When C15 TaV2 [Fd-3m] is calculated with DFT-r2SCAN, the zz component of the Ta electric-field-gradient tensor in its principal axis system is 0.00 ×10²¹ V/m², the zz component of the V electric-field-gradient tensor in its principal axis system is 4.35 ×10²¹ V/m², the EFG asymmetry parameter η at the V site is 0.00, the V quadrupolar coupling constant C_Q (absolute value) is 5.46 MHz and the maximum vanadium nuclear quadrupole resonance (NQR) frequency is 1.17 MHz.

When trigonal RaZnPH [No. 156] is calculated with DFT-r2SCAN, the zz component of the Ra electric-field-gradient tensor in its principal axis system is 2.82 ×10²¹ V/m², the EFG asymmetry parameter η at the Ra site is 0.00, the zz component of the Zn electric-field-gradient tensor in its principal axis system is -0.63 ×10²¹ V/m², the EFG asymmetry parameter η at the Zn site is 0.00, the Zn quadrupolar coupling constant C_Q (absolute value) is 1.84 MHz and the maximum zinc nuclear quadrupole resonance (NQR) frequency is 0.553 MHz.

We ran DFT-r2SCAN on orthorhombic Y₄Ti₂Nb₂O₁₅ [No. 44] and found that its zz component of the Ti electric-field-gradient tensor in its principal axis system is 3.39 ×10²¹ V/m², its EFG asymmetry parameter η at the Ti site is 0.66, its Ti quadrupolar coupling constant C_Q (absolute value) is 20.2 MHz, its maximum titanium nuclear quadrupole resonance (NQR) frequency is 4.14 MHz, its zz component of the Nb electric-field-gradient tensor in its principal axis system is 4.78 ×10²¹ V/m² and its EFG asymmetry parameter η at the Nb site is 0.90.

We ran r²SCAN+U on triclinic MgMn₅Cr(PO₄)₆ [No. 1] and found that its zz component of the Mg electric-field-gradient tensor in its principal axis system is 1.50 ×10²¹ V/m², its EFG asymmetry parameter η at the Mg site is 0.09, its Mg quadrupolar coupling constant C_Q (absolute value) is 7.21 MHz, its maximum magnesium nuclear quadrupole resonance (NQR) frequency is 2.16 MHz, its zz component of the Cr electric-field-gradient tensor in its principal axis system is -5.94 ×10²¹ V/m² and its EFG asymmetry parameter η at the Cr site is 0.83.

When monoclinic SrCuSi₂ [No. 11] is calculated with DFT-r2SCAN, the zz component of the Sr electric-field-gradient tensor in its principal axis system is -2.03 ×10²¹ V/m², the EFG asymmetry parameter η at the Sr site is 0.88, the Sr quadrupolar coupling constant C_Q (absolute value) is 15.0 MHz, the maximum strontium nuclear quadrupole resonance (NQR) frequency is 2.33 MHz, the zz component of the Cu electric-field-gradient tensor in its principal axis system is -1.97 ×10²¹ V/m² and the EFG asymmetry parameter η at the Cu site is 0.53.

When monoclinic Ca₂Fe₃Al₉ [No. 15] is calculated with DFT-r2SCAN, the zz component of the Ca electric-field-gradient tensor in its principal axis system is -0.76 ×10²¹ V/m², the EFG asymmetry parameter η at the Ca site is 0.56, the Ca quadrupolar coupling constant C_Q (absolute value) is 0.750 MHz and the maximum calcium nuclear quadrupole resonance (NQR) frequency is 0.155 MHz.

When TlMnIBr2 [P21/m] is calculated with r²SCAN+U+rVV10, the zz component of the Tl electric-field-gradient tensor in its principal axis system is 5.61 ×10²¹ V/m², the EFG asymmetry parameter η at the Tl site is 0.63, the zz component of the Mn electric-field-gradient tensor in its principal axis system is 4.99 ×10²¹ V/m², the EFG asymmetry parameter η at the Mn site is 0.97, the Mn quadrupolar coupling constant C_Q (absolute value) is 39.9 MHz and the maximum manganese nuclear quadrupole resonance (NQR) frequency is 10.6 MHz.

We ran DFT-r2SCAN on MnNbPdSe4 [Cm] and found that its zz component of the Mn electric-field-gradient tensor in its principal axis system is -2.51 ×10²¹ V/m², its EFG asymmetry parameter η at the Mn site is 0.67, its Mn quadrupolar coupling constant C_Q (absolute value) is 20.0 MHz, its maximum manganese nuclear quadrupole resonance (NQR) frequency is 5.60 MHz, its zz component of the Nb electric-field-gradient tensor in its principal axis system is 7.52 ×10²¹ V/m² and its EFG asymmetry parameter η at the Nb site is 0.73.

When monoclinic RbCO₂F [No. 11] is calculated with DFT-r2SCAN, the zz component of the O electric-field-gradient tensor in its principal axis system is -11.9 ×10²¹ V/m², the EFG asymmetry parameter η at the O site is 0.72, the O quadrupolar coupling constant C_Q (absolute value) is 7.35 MHz, the maximum oxygen nuclear quadrupole resonance (NQR) frequency is 2.04 MHz, the zz component of the F electric-field-gradient tensor in its principal axis system is 21.3 ×10²¹ V/m² and the EFG asymmetry parameter η at the F site is 0.27.

We ran DFT-r2SCAN on monoclinic Na₂HTeSO₅F₃ [No. 14] and found that its zz component of the S electric-field-gradient tensor in its principal axis system is 3.56 ×10²¹ V/m², its EFG asymmetry parameter η at the S site is 0.06, its S quadrupolar coupling constant C_Q (absolute value) is 5.97 MHz and its maximum sulfur nuclear quadrupole resonance (NQR) frequency is 2.99 MHz.

When Cr2TiTe4 [Cm] is calculated with DFT-r2SCAN, the zz component of the Ti electric-field-gradient tensor in its principal axis system is -2.45 ×10²¹ V/m², the EFG asymmetry parameter η at the Ti site is 0.52, the Ti quadrupolar coupling constant C_Q (absolute value) is 14.6 MHz and the maximum titanium nuclear quadrupole resonance (NQR) frequency is 3.05 MHz.

When trigonal AcGeSbO₆ [No. 163] is calculated with DFT-r2SCAN, the zz component of the Ac electric-field-gradient tensor in its principal axis system is -29.8 ×10²¹ V/m², the EFG asymmetry parameter η at the Ac site is 0.00, the zz component of the Ge electric-field-gradient tensor in its principal axis system is 0.62 ×10²¹ V/m², the EFG asymmetry parameter η at the Ge site is 0.00, the Ge quadrupolar coupling constant C_Q (absolute value) is 2.92 MHz and the maximum germanium nuclear quadrupole resonance (NQR) frequency is 0.487 MHz.

When monoclinic TiPd₅Au₄ [No. 12] is calculated with DFT-r2SCAN, the zz component of the Ti electric-field-gradient tensor in its principal axis system is 1.74 ×10²¹ V/m², the EFG asymmetry parameter η at the Ti site is 0.18, the Ti quadrupolar coupling constant C_Q (absolute value) is 10.4 MHz and the maximum titanium nuclear quadrupole resonance (NQR) frequency is 2.21 MHz.

We ran r²SCAN+rVV10 on trigonal In₃TeI₇ [No. 156] and found that its zz component of the In electric-field-gradient tensor in its principal axis system is -3.10 ×10²¹ V/m², its EFG asymmetry parameter η at the In site is 0.05, its In quadrupolar coupling constant C_Q (absolute value) is 57.9 MHz, its maximum indium nuclear quadrupole resonance (NQR) frequency is 9.64 MHz, its zz component of the Te electric-field-gradient tensor in its principal axis system is -11.6 ×10²¹ V/m² and its EFG asymmetry parameter η at the Te site is 0.00.

When monoclinic CrWO₄ [No. 7] is calculated with r²SCAN+U, the zz component of the Cr electric-field-gradient tensor in its principal axis system is -1.49 ×10²¹ V/m², the EFG asymmetry parameter η at the Cr site is 0.20, the Cr quadrupolar coupling constant C_Q (absolute value) is 5.40 MHz, the maximum chromium nuclear quadrupole resonance (NQR) frequency is 2.72 MHz, the zz component of the W electric-field-gradient tensor in its principal axis system is 22.6 ×10²¹ V/m² and the EFG asymmetry parameter η at the W site is 0.24.

When FeTaSe3 [Cmc21] is calculated with r²SCAN+rVV10, the zz component of the Fe electric-field-gradient tensor in its principal axis system is -7.21 ×10²¹ V/m², the EFG asymmetry parameter η at the Fe site is 0.33, the zz component of the Ta electric-field-gradient tensor in its principal axis system is 9.25 ×10²¹ V/m², the EFG asymmetry parameter η at the Ta site is 0.62, the Ta quadrupolar coupling constant C_Q (absolute value) is 709 MHz and the maximum tantalum nuclear quadrupole resonance (NQR) frequency is 146 MHz.

We ran DFT-r2SCAN on monoclinic Ca₃ZnGa₃ [No. 12] and found that its zz component of the Zn electric-field-gradient tensor in its principal axis system is 4.05 ×10²¹ V/m², its EFG asymmetry parameter η at the Zn site is 0.20, its Zn quadrupolar coupling constant C_Q (absolute value) is 11.9 MHz and its maximum zinc nuclear quadrupole resonance (NQR) frequency is 3.55 MHz.

When monoclinic Y₆TeSe₂S₃ [No. 12] is calculated with DFT-r2SCAN, the zz component of the Te electric-field-gradient tensor in its principal axis system is 3.97 ×10²¹ V/m², the EFG asymmetry parameter η at the Te site is 0.81, the zz component of the Se electric-field-gradient tensor in its principal axis system is 3.04 ×10²¹ V/m² and the EFG asymmetry parameter η at the Se site is 0.35.

When trigonal InTiSbO₆ [No. 163] is calculated with DFT-r2SCAN, the zz component of the O electric-field-gradient tensor in its principal axis system is 7.36 ×10²¹ V/m², the EFG asymmetry parameter η at the O site is 0.99, the O quadrupolar coupling constant C_Q (absolute value) is 4.56 MHz and the maximum oxygen nuclear quadrupole resonance (NQR) frequency is 1.21 MHz.

We ran r²SCAN+U on trigonal CoPtSbO₆ [No. 163] and found that its zz component of the Co electric-field-gradient tensor in its principal axis system is 8.67 ×10²¹ V/m², its EFG asymmetry parameter η at the Co site is 0.00, its Co quadrupolar coupling constant C_Q (absolute value) is 88.1 MHz, its maximum cobalt nuclear quadrupole resonance (NQR) frequency is 18.9 MHz, its zz component of the Sb electric-field-gradient tensor in its principal axis system is 7.61 ×10²¹ V/m² and its EFG asymmetry parameter η at the Sb site is 0.00.

We ran DFT-r2SCAN on monoclinic Ca₃Ga₂P₄ [No. 15] and found that its zz component of the Ga electric-field-gradient tensor in its principal axis system is 2.01 ×10²¹ V/m², its EFG asymmetry parameter η at the Ga site is 0.74, its Ga quadrupolar coupling constant C_Q (absolute value) is 8.31 MHz and its maximum gallium nuclear quadrupole resonance (NQR) frequency is 4.52 MHz.

We ran DFT-r2SCAN on monoclinic CuP₂S₆ [No. 15] and found that its zz component of the Cu electric-field-gradient tensor in its principal axis system is 4.69 ×10²¹ V/m², its EFG asymmetry parameter η at the Cu site is 0.05, its Cu quadrupolar coupling constant C_Q (absolute value) is 25.0 MHz, its maximum copper nuclear quadrupole resonance (NQR) frequency is 12.5 MHz, its zz component of the P electric-field-gradient tensor in its principal axis system is -3.59 ×10²¹ V/m² and its EFG asymmetry parameter η at the P site is 0.75.

When hexagonal ZrCoIn [No. 189] is calculated with DFT-r2SCAN, the zz component of the Zr electric-field-gradient tensor in its principal axis system is 3.06 ×10²¹ V/m², the EFG asymmetry parameter η at the Zr site is 0.59, the Zr quadrupolar coupling constant C_Q (absolute value) is 13.0 MHz, the maximum zirconium nuclear quadrupole resonance (NQR) frequency is 3.69 MHz, the zz component of the In electric-field-gradient tensor in its principal axis system is 6.58 ×10²¹ V/m² and the EFG asymmetry parameter η at the In site is 0.27.

We ran DFT-r2SCAN on tetragonal Pd₅PbSi [No. 123] and found that its zz component of the Pb electric-field-gradient tensor in its principal axis system is 2.95 ×10²¹ V/m², its EFG asymmetry parameter η at the Pb site is 0.00, its zz component of the Si electric-field-gradient tensor in its principal axis system is -0.17 ×10²¹ V/m² and its EFG asymmetry parameter η at the Si site is 0.00.